Within PBEsol+DMFT at 600 K with no U on the anions, La3NiAlS7 (P6_3, hexagonal) (double counting: following, bands: pbesol, kelvin: 600) is found to have a magnetic ions' share of the states at the poorer edge of the gap by DMFT, taken as 0 if there is no gap or a wide band sets it of 25 %. Ru3Al2Ge4 (Cmcm, orthorhombic) was studied in PBEsol+DMFT at 600 K with a fixed double counting, where its magnetic ions' share of the states at the poorer edge of the gap by DMFT, taken as 0 if there is no gap or a wide band sets it equals 0.00 %. Within PBEsol+DMFT at 600 K with a fixed double counting, MnAl3 (Cmcm) (double counting: fixed, bands: pbesol, kelvin: 600) is found to have a magnetic ions' share of the states at the poorer edge of the gap by DMFT, taken as 0 if there is no gap or a wide band sets it of 0.00 %. Within r2SCAN+DMFT at 600 K with no U on the anions and a fixed double counting, Co2PS3 (P2_1, monoclinic) (double counting: fixed, bands: r2scan, kelvin: 600) is found to have a magnetic ions' share of the states at the poorer edge of the gap by DMFT, taken as 0 if there is no gap or a wide band sets it of 0.00 %. Within PBEsol+DMFT at 600 K with a fixed double counting, Ni2Ga (P63/mmc) is found to have a magnetic ions' share of the states at the poorer edge of the gap by DMFT, taken as 0 if there is no gap or a wide band sets it of 0.00 %. Within PBEsol+DMFT at 600 K with a fixed double counting, ordered Zr0.5Ti0.5Fe2 (F-43m, cubic) (double counting: fixed, bands: pbesol, kelvin: 600) is found to have a magnetic ions' share of the states at the poorer edge of the gap by DMFT, taken as 0 if there is no gap or a wide band sets it of 0.00 %. Within PBEsol+DMFT at 600 K with a fixed double counting, V3Mn4Ga (Im-3m, cubic) (double counting: fixed, kelvin: 600) is found to have a magnetic ions' share of the states at the poorer edge of the gap by DMFT, taken as 0 if there is no gap or a wide band sets it of 0.00 %. La2TiN3 (Immm, orthorhombic) (double counting: following, bands: r2scan, kelvin: 600) was studied in r2SCAN+DMFT at 600 K, where its magnetic ions' share of the states at the poorer edge of the gap by DMFT, taken as 0 if there is no gap or a wide band sets it equals 0.00 %.